Simulation summary

* CsCuCdO2 [P2/c]: r2SCAN magnitude of the O quadrupole coupling constant 1.24 MHz, maximum oxygen nuclear quadrupole resonance (NQR) frequency 0.335 MHz
* intermetallic CuRhAl$_4$ [Cmmm, no. 65]: WC average DOS within approximately ±0.2 eV of the Fermi level 0.117 states/eV per atom
* YMnAl3 [Pnma]: r2SCAN mean atoms-in-molecules (AIM) basin volume for Y 17.5 Å^3, mean atoms-in-molecules (AIM) basin volume for Mn 24.6 Å^3, mean atoms-in-molecules (AIM) basin volume for Al 17.2 Å^3
* Rb$_3$Mn$_2$Br$_5$Cl$_2$ [I4/mmm, no. 139]: r2SCAN+U+rVV10 average electron effective mass 0.44 mₑ
* Ca2GaMoO6 [P21/c], (001) surface, ending in 2 O over GaMo and, on the other side, ending in Ca2O2 over 2 O: r2SCAN+U average surface energy 1.28 J/m^2, filled surface-state level above E$_v$ 0.23 eV, half the trace of the mean surface stress tensor (tensile positive) 0.9 N/m
* Bi$_2$CoAlO$_6$ (bismuth cobalt aluminum oxide) [R3, no. 146]: r2SCAN+U wavenumber of the most intense infrared band 401 1/cm, intensity of the strongest infrared line 1775 km/mol, total infrared intensity 10375 km/mol, largest ω$_{LO}$ among the polar modes 719 1/cm
* CuNiO$_2$ (copper nickel oxide) [P6$_3$/mmc, no. 194]: r2SCAN+U V$_{zz}$(Cu) -9.78 ×10²¹ V/m², η$_Q$(Cu) 0.00, magnitude of the Cu quadrupole coupling constant 52.0 MHz, maximum copper nuclear quadrupole resonance (NQR) frequency 26.0 MHz, V$_{zz}$(Ni) 0.33 ×10²¹ V/m², η$_Q$(Ni) 0.00
* MgAl$_2$Te$_2$Se$_2$ [P1, no. 1]: r2SCAN + spin-orbit coupling r²SCAN bandgap including SOC 2.68 eV
* Fm-3m LaS(100) on P4/nmm LaSF(001): r2SCAN+rVV10 minimum atom–atom distance between film and substrate 2.86 Å, dipole-induced potential shift at the interface -2.37 eV
* Cd2GeSiAs4 [I-4]: r2SCAN+rVV10 shifted to the HSE06 gap n$_o$(589 nm) 4.33, n$_c$(589 nm) 4.48
* CaIrP (calcium iridium phosphide) [I4$_1$md, no. 109]: r2SCAN mean atoms-in-molecules (AIM) basin volume for Ca 12.7 Å^3, mean atoms-in-molecules (AIM) basin volume for Ir 24.9 Å^3, mean atoms-in-molecules (AIM) basin volume for P 19.8 Å^3
* AgCuAl2Te4 [I-4], (101) surface, ending in Te over Al, from the bulk band edges: HSE06 surface ionization energy 5.6 eV
* intermetallic AlHfIr$_2$ [Fm$\bar{3}$m, no. 225]: rev-vdW-DF2 average DOS within approximately ±0.2 eV of the Fermi level 0.914 states/eV per atom, avg. Fermi velocity v$_F$ 3.014 10⁵ m/s
* MgNi$_7$Sb$_2$ (magnesium nickel antimonide) [I4/mmm, no. 139]: r2SCAN D(E$_F$) with spin-orbit interaction 0.73 per eV per atom
* Cd$_2$ZnO$_3$ (cadmium zinc oxide) [Imm2, no. 44], (100) facet, top layer Cd$_2$ZnO$_3$, then Cd$_2$ZnO$_3$, from the bulk band edges: HSE06 surface ionization energy 6.5 eV
* RuCoPbO6 [P312], at 8 GPa: MACE-MPA-0 (machine-learned potential) mean atomic volume 11 A^3/atom
* intermetallic Fe$_2$Pt$_2$PdNi [Cm, no. 8], (010) facet, slab thickness = 7.6 Å: r2SCAN work function Φ 4.9 eV
* Sr$_4$FeRuO$_8$ (strontium iron ruthenium oxide) [Cmmm, no. 65]: r2SCAN+U elastic constant C$_{44}$ 66.4 GPa, elastic constant C$_{55}$ 84.2 GPa, elastic constant C$_{66}$ 67.9 GPa
* SrMg11Au [C2/m]: r2SCAN elastic constant C$_{46}$ -0.1 GPa
* FeAlCrO$_4$ (iron aluminum chromium oxide) [C2/c, no. 15]: r2SCAN+U and HSE06 ε(0) 13
* intermetallic HfTaMn$_2$ [P4/mmm, no. 123], (110) facet, slab thickness = 8.7 Å: PBEsol nearest-neighbor distance averaged over all atoms 2.571 Å, film thickness measured between the outermost atomic centers 6.783 Å, separation of the closest pair of atoms 2.523 Å
* K$_2$CdP$_2$O$_7$ [C2/c, no. 15]: r2SCAN root-mean-square displacement of K along one axis at 298 K 0.130 Å, root-mean-square displacement of Cd along one axis at 298 K 0.090 Å, root-mean-square displacement of P along one axis at 298 K 0.084 Å, root-mean-square displacement of O along one axis at 298 K 0.116 Å
* Ir$_2$S$_3$ (iridium sulfide) [Pbcn, no. 60], As$_\text{S}$, 8d site (0.15, 0.11, 0.39): r2SCAN with HSE06 band edges charge-state transition level (0/-1) referenced to the VBM 0.04 eV, charge-state transition level (0/-1) under the CBM 1.74 eV
* hexagonal WC(10$\bar{1}$0)/tetragonal GeO$_2$(100) interface: r2SCAN+rVV10 (remark: this method failed a lab check: work of separation) work per unit area to separate the interface into two free surfaces 1.33 J/m^2
* intermetallic Mg$_4$InGa [P4/mmm, no. 123]: r2SCAN density of states at the Fermi level 0.42 per eV per atom
* Cu2FeSnS4 [I-42m], (001) surface, ending in half a plane of Cu over 2 S: r2SCAN E$_{CBM}$ − E$_{SS}$ (lowest unoccupied surface state) 0.12 eV, mean tensile surface stress (τ$_{11}$ + τ$_{22}$)/2 -0.1 N/m
* Tl$_4$TeSe$_2$ [Cmcm, no. 63]: r2SCAN+rVV10 V$_{zz}$(Te) -31.7 ×10²¹ V/m², η$_Q$(Te) 0.64, V$_{zz}$(Se) 24.4 ×10²¹ V/m², η$_Q$(Se) 0.03
* Cs$_2$Ge$_3$Cl$_8$ [C2/m, no. 12]: r2SCAN+rVV10 E_above_hull 105 meV per atom, cohesive energy (E$_{coh}$) 3.21 eV/atom, density 3.14 g/cm3
* CoAl$_3$O$_6$ (cobalt aluminum oxide) [R3, no. 146], temperature: 300, grain: 20, mass of: Co, mass: 27.0: Boltzmann equation in r2SCAN+U, with Co's mass set to 27 average lattice thermal conductivity for a grain size of 20 nm at 300 K (BTE, r2SCAN+U, atomic mass of one element changed) 11.53 W m⁻¹ K⁻¹
* Mn$_2$TiO$_4$ (manganese titanium oxide) [P4$_3$22, no. 95], evaluated at temperature T = 600 K: r2SCAN+U cubic-to-harmonic force ratio in percent at classical thermal displacements 24, 4ph percentage of the scattering rate of heat-carrying modes 11, coherence contribution to lattice thermal conductivity in percent 25
* Ba2MgSi2O7 [P-421m], Al on Mg's site: r2SCAN with HSE06 band edges number of unpaired spins in charge state +1 0.00, number of unpaired spins in charge state 0 1, number of unpaired spins in charge state -1 0.00
* Ba$_2$CuHfSe$_5$ (barium copper hafnium selenide) [Cmc2$_1$, no. 36]: r2SCAN+rVV10 magnitude of the Hf quadrupole coupling constant 1197 MHz, maximum hafnium nuclear quadrupole resonance (NQR) frequency 253 MHz